DFT results

[PET-OMAD-S (machine-learned potential)] LiCd₃Ta₂Pd₁₈ [I4mm]: cell volume (Z = 2) = 724.6 Å³, volume per atom = 15.09 Å³
[DFT (r2SCAN)] Hf6IrSe2 [P-62m]: conventional cell volume (Z = 1) = 174.1 Å³
[SevenNet-0 (machine-learned potential)] TiPdGe [F4̄3m]: unit cell volume = 211.9 Å³, number of atoms in the cell = 12, volume per atom = 17.66 Å³
[PET-OMat-S (machine-learned potential)] Li₂FeP₂Te₆ [P312]: cell volume = 293.6 Å³, number of formula units Z = 1
[hybrid DFT (HSE06)] Y₄Ni₆TlInGe₈ [I4̄2m]: unit cell volume (Z = 2) = 687.2 Å³
[DFT (r2SCAN)] Co5Si2B [I4/mcm]: volume of the conventional unit cell = 317.4 Å³, number of atoms in the cell = 32
[r²SCAN+U] Mn3PdF8 [R-3]: cell volume (hexagonal axes) = 437.0 Å³, number of atoms in the cell = 36
[PBE+D3] LaIr₃ [R3̄m]: unit cell volume (hexagonal axes, 36 atoms) = 658.1 Å³, volume per atom = 18.28 Å³
[rigid-ion Morse (force field)] β-cristobalite silicon dioxide [I4̄2d] (remark: doubtful): volume of the unit cell = 204.1 Å³, number of formula units Z = 4
[r²SCAN+rVV10] Li2AgAsS4 [I-4]: unit cell volume = 335.0 Å³, number of atoms in the cell = 16
[r²SCAN+SOC] MgLaZnIn₂ [I4̄m2]: unit cell volume (Z = 2) = 247.3 Å³
[DFT (PBE)] L12 NiPt₃ [Pm3̄m]: cell volume (4 atoms) = 58.24 Å³
[rVV10] MoSTe [R3m]: cell volume V (hexagonal axes) = 199.0 Å³, number of formula units Z = 3
[DFT (r2SCAN)] Zr₃InC [Pm3̄m]: unit cell volume = 95.25 Å³, number of formula units Z = 1
[DFT (PBEsol)] Ba2Zn2BiSbF2 [P4mm]: unit cell volume = 189.9 Å³, number of formula units Z = 1, volume per atom = 23.74 Å³
[PET-OMat-S (machine-learned potential)] Hg₄STe₃ [P3m1]: unit cell volume = 275.3 Å³, number of atoms in the cell = 8
[DFT (PBEsol)] antifluorite Rb2O [Fm-3m]: cell volume V (12 atoms) = 300.9 Å³, volume per atom = 25.07 Å³
[r²SCAN+rVV10] Ca₃Tl [Fm3̄m]: volume of the conventional unit cell (16 atoms) = 512.0 Å³
[PET-OMat-S (machine-learned potential)] CeBiTe [P4/nmm]: unit-cell volume = 190.0 Å³, number of atoms in the cell = 6
[r²SCAN+D4] PSCl₃ [R3m]: unit cell volume (hexagonal axes) = 442.5 Å³, number of formula units Z = 3
[r²SCAN+D3(BJ)] BiSb₃S₄Se₂ [Cm]: unit-cell volume (20 atoms) = 521.7 Å³
[DFT (r2SCAN)] PuMoH9 [P-6m2]: conventional cell volume = 86.68 Å³, number of atoms in the cell = 11, volume per atom = 7.880 Å³
[DFT (r2SCAN)] MgTeO₄ [Cmmm]: conventional cell volume (Z = 2) = 133.3 Å³, volume per atom = 11.11 Å³
[MS0] HgZn₃SeTe₃ [Amm2]: volume of the conventional unit cell = 452.2 Å³, number of formula units Z = 2